r2SCAN+rVV10 predicts that Na₂Li₄Au₃Sn₃ (P3m1) has a volume of the conventional unit cell (Z = 1) of 220.2 Å³ and a volume per atom of 18.35 Å³. PET-MAD-S 1.6 (machine-learned potential) predicts that ordered AgSn₀.₅Si₀.₅Te₂ (Fmm2) has a volume of the conventional unit cell of 1024 Å³ and a number of atoms in the cell of 32. PET-MAD-S 1.6 (machine-learned potential) gives MgPb₃S₃Se (R3m) a volume of the conventional unit cell (hexagonal axes, 24 atoms) of 600.9 Å³ and a volume per atom of 25.04 Å³. r2SCAN predicts that Sc₄FeRu₄Rh (P4/m) has a volume of the conventional unit cell (10 atoms) of 156.5 Å³.